GaPdRuHf [I-4m2] / HSE06 / elastic constant C13 160.7 GPa / elastic constant C33 265.3 GPa / elastic constant C44 93.60 GPa / Poisson's ratio (Hill average) 0.323 / longitudinal speed of sound in a polycrystal 4.945 km/s / transverse speed of sound in a polycrystal 2.531 km/s
BeAg2GeS4 [I-4] / PBEsol / elastic constant C13 63.75 GPa / elastic constant C33 88.46 GPa / elastic constant C44 26.74 GPa / Poisson's ratio (Hill average) 0.357 / longitudinal speed of sound in a polycrystal 4.840 km/s / transverse speed of sound in a polycrystal 2.284 km/s
BiCo [P6_3/mmc] / LDA / elastic constant C13 101.1 GPa / elastic constant C33 222.0 GPa / elastic constant C44 89.54 GPa / Poisson's ratio (Hill average) 0.290 / longitudinal speed of sound in a polycrystal 4.207 km/s / transverse speed of sound in a polycrystal 2.288 km/s
GaPdMg [I4mm] / r²SCAN / elastic constant C13 70.76 GPa / elastic constant C33 113.2 GPa / elastic constant C44 71.63 GPa / Poisson's ratio (Hill average) 0.305
GaAgMg2Te4 [I-42m] / r²SCAN / elastic constant C13 35.14 GPa / elastic constant C33 53.35 GPa / elastic constant C44 20.50 GPa / Poisson's ratio (Hill average) 0.337 / longitudinal speed of sound in a polycrystal 3.599 km/s / transverse speed of sound in a polycrystal 1.785 km/s
CuPdLa2 [P4/mmm] / HSE06 / elastic constant C13 43.33 GPa / elastic constant C33 93.37 GPa / elastic constant C44 11.89 GPa / Poisson's ratio (Hill average) 0.369 / longitudinal speed of sound in a polycrystal 3.340 km/s / transverse speed of sound in a polycrystal 1.522 km/s
CdNaCsS2 [I-4m2] / HSE06 / elastic constant C13 10.50 GPa / elastic constant C33 32.22 GPa / elastic constant C44 5.09 GPa / Poisson's ratio (Hill average) 0.290 / longitudinal speed of sound in a polycrystal 3.054 km/s / transverse speed of sound in a polycrystal 1.660 km/s
WSi [P4/nmm] / r²SCAN / elastic constant C13 176.6 GPa / elastic constant C33 458.0 GPa / elastic constant C44 221.1 GPa / Poisson's ratio (Hill average) 0.221 / longitudinal speed of sound in a polycrystal 6.247 km/s / transverse speed of sound in a polycrystal 3.741 km/s
NiPt2CoFe2 [P4mm] / PBEsol / elastic constant C13 174.4 GPa / elastic constant C33 313.9 GPa / elastic constant C44 135.4 GPa / largest spin moment on one atom 2.853 μB / Poisson's ratio (Hill average) 0.294 / longitudinal speed of sound in a polycrystal 5.245 km/s
TiSiC2 [P3m1] / LDA / elastic constant C13 144.4 GPa / elastic constant C33 192.0 GPa / elastic constant C44 73.35 GPa / Poisson's ratio (Hill average) 0.315 / longitudinal speed of sound in a polycrystal 8.918 km/s / transverse speed of sound in a polycrystal 4.635 km/s
Au2RhBa [R-3m] / PBEsol / elastic constant C13 20.37 GPa / elastic constant C33 100.8 GPa / elastic constant C44 10.15 GPa / Drude plasma energy (mean over directions) 3.999 eV / Drude plasma energy (in the basal plane) 4.647 eV / Drude plasma energy (along c) 2.188 eV
LaGe2NbO8 [I-4] / PBEsol / elastic constant C13 130.2 GPa / elastic constant C33 230.1 GPa / elastic constant C44 37.66 GPa / Poisson's ratio (Hill average) 0.359 / longitudinal speed of sound in a polycrystal 6.514 km/s / transverse speed of sound in a polycrystal 3.058 km/s
Cu2Ni3Co [P3m1] / PBEsol / elastic constant C13 115.6 GPa / elastic constant C33 385.4 GPa / elastic constant C44 72.96 GPa / largest spin moment on one atom 1.698 μB / Poisson's ratio (Hill average) 0.310 / longitudinal speed of sound in a polycrystal 5.956 km/s
ScZn2PN4 [I-4] / PBEsol / elastic constant C13 145.7 GPa / elastic constant C33 271.0 GPa / elastic constant C44 85.37 GPa / Poisson's ratio (Hill average) 0.323 / longitudinal speed of sound in a polycrystal 7.458 km/s / transverse speed of sound in a polycrystal 3.816 km/s
ReNbSSe3 [P3m1] / rVV10 / elastic constant C13 11.79 GPa / elastic constant C33 78.68 GPa / elastic constant C44 11.95 GPa / largest spin moment on one atom 0.237 μB / Poisson's ratio (Hill average) 0.312
PtLa [P6_3/mmc] / PBEsol / elastic constant C13 67.87 GPa / elastic constant C33 136.0 GPa / elastic constant C44 27.62 GPa / Poisson's ratio (Hill average) 0.378 / longitudinal speed of sound in a polycrystal 3.409 km/s / transverse speed of sound in a polycrystal 1.512 km/s
ZnCu2Cl4 [I-42m] / HISS+SOC / elastic constant C13 18.93 GPa / elastic constant C33 33.11 GPa / elastic constant C44 14.62 GPa / Poisson's ratio (Hill average) 0.303 / longitudinal speed of sound in a polycrystal 3.089 km/s / transverse speed of sound in a polycrystal 1.644 km/s
CoZrSi2 [R-3m] / PBEsol / elastic constant C13 100.4 GPa / elastic constant C33 253.9 GPa / elastic constant C44 104.2 GPa / Drude plasma energy (mean over directions) 4.489 eV / Drude plasma energy (in the basal plane) 4.919 eV / Drude plasma energy (along c) 3.471 eV
MgAs2O6 [P-31m] / PBEsol / elastic constant C13 55.97 GPa / elastic constant C33 181.6 GPa / elastic constant C44 57.50 GPa / Poisson's ratio (Hill average) 0.258 / longitudinal speed of sound in a polycrystal 7.164 km/s / transverse speed of sound in a polycrystal 4.091 km/s